Calculated properties

crystal & space group & theory & result \\
\hline
CaZr(AsO$_4$)$_2$ & #119 & DFT (r2SCAN) & effective e$_{33}$ along the optimum direction 0.42 C m⁻²; maximum longitudinal piezoelectric strain constant 2.9 pC/N; maximum shear piezoelectric coefficient d 6.6 pC/N; absolute hydrostatic piezoelectric constant d$_h$ 0.0 pC/N; max. longitudinal piezo voltage constant g 27.8 mV m/N; maximum thickness-mode electromechanical coupling coefficient k_t² 0.7 % \\
Fm-3m Co$_2$FeAl(111) on a P6$_3$/mcm Mn$_5$Ge$_3$(0001) substrate & - & r²SCAN+rVV10 & work of separation per unit area 4.31 J m-2; minimum distance across the interface d$_{min}$ 2.33 angstrom; contact potential 0.42 eV \\